DFT results

Compound	Symmetry	Theory	Remark	Magnetic moment [μB/formula unit]
ScNi5	P6/mmm	r2SCAN	-	1.91
Ge2Te3	R-3	rev-vdW-DF2	-	0.00
MnCo₄Ni₃	P-4m2, tetragonal	r2SCAN	another spin order may be lower	12.56
VSn3O8	Immm	HSEsol	another spin order may be lower	1.00
ZrTiB₄	P6/mmm, hexagonal	r2SCAN	-	0.00
Ba4Cu	C2/m	r2SCAN+rVV10	the magnetic order is undecided	0.34
ScMnPd₂	P4/mmm, tetragonal	PBEsol	other calculations of this phase find no net moment	3.84
cubic Laves phase ScCo₂	-	PBEsol	-	1.75
BaCaZr₂O₆	Imm2, orthorhombic	r2SCAN	-	0.00
FrLuO₂	R-3m, rhombohedral	r2SCAN+rVV10	-	0.00
RbSrAs	P4/nmm, tetragonal	r2SCAN	-	0.00
ScAl₃N₄	Amm2, orthorhombic	HSE06	-	0.00
Pu₂Pd₂In	P4/mbm, tetragonal	r2SCAN-L	not the ground state	10.59
CeYBr₆	C2/m, monoclinic	r2SCAN+rVV10	-	1.00
RuCo	R-3m, rhombohedral	r2SCAN	-	0.00
KCoMn₂O₆	Cmcm, orthorhombic	r2SCAN+U	the magnetic order is undecided	6.0
NiPt₂	Cmcm, orthorhombic	r2SCAN	-	1.51
K₂BaTe₂	Cmc2₁, orthorhombic	r2SCAN+rVV10	-	0.00
Ti₃V₂Co₃	Immm, orthorhombic	PBEsol	another spin order may be lower	1.97
CsLi₂BP₂	I4/mmm, tetragonal	r2SCAN+rVV10	-	0.00
CsCu₂Sb	I4₁/amd, tetragonal	HSEsol	-	0.00
LiHS	P4/nmm	r2SCAN	-	0.00
gamma-Ca₂GeO₄	-	HSE06	-	0.00
ThOSe	P4/nmm, tetragonal	r2SCAN+D4	-	0.00